DFT results

Calculations on Sr3V2S8 (R-3m) with r2SCAN yield a mean electron mass of 2.30 electron masses.
Calculations on Y2Rh3PtIn2 (P3m1) with r2SCAN yield an interband ε2 (3 eV) of 11 and an interband ε2 (5 eV) of 6.9.
Calculations on Sr2SnIrO6 (P21/c) with r2SCAN yield a mean phonon frequency (Sr) of 138 cm-1, a mean phonon frequency (Sn) of 214 cm-1, a mean phonon frequency (Ir) of 190 cm-1 and a mean phonon frequency (O) of 397 cm-1.
With r2SCAN+rVV10, we obtain for Pb2Bi2Te5 (P-3m1) (at a temperature of 300 K) a median free path (heat carriers) of 17 nm, a median speed (heat carriers) of 0.99 km/s and a median lifetime (heat carriers) of 17 ps.
With SCAN, we obtain for CuHgF7 (P21) a largest atomic moment of 1.16 μB, a magnetisation of 0.00 T and a lead of parallel spins over the best other order of -116 meV per magnetic atom.
Calculations on Bi3SbO7 (P-1) with r2SCAN yield a static permittivity of 37.5.
Calculations on Fr2NaMnAs2 (Ibam) with r2SCAN+rVV10 yield a states at the Fermi level per eV per atom of its element (Mn 3d) of 0.18, a states at the Fermi level per eV per atom of its element (As 4s) of 0.017 and a states at the Fermi level per eV per atom of its element (As 4p) of 0.39.
With Boltzmann transport at a constant relaxation time (r2SCAN's bands fitted to HSE06's, with spin-orbit coupling), we obtain for BaSe2S (P21) (temperature: 600, bands: hse06, doping: 19) a Seebeck coefficient with 10¹⁹ electrons per cm³ at 600 K from the bands alone of -403 μV/K, a conductivity mass with 10¹⁹ electrons per cm³ at 600 K of 0.82 mₑ, a complexity factor with 10¹⁹ electrons per cm³ at 600 K of 1.7, a peak power factor with electrons at 600 K for 10 fs of 26.8 μW/(cm K²), a peak power factor with electrons at 600 K for 10 fs along the best axis of 35.6 μW/(cm K²) and a ratio of the best axis's peak power factor with electrons at 600 K to the worst axis's at that doping of 1.5.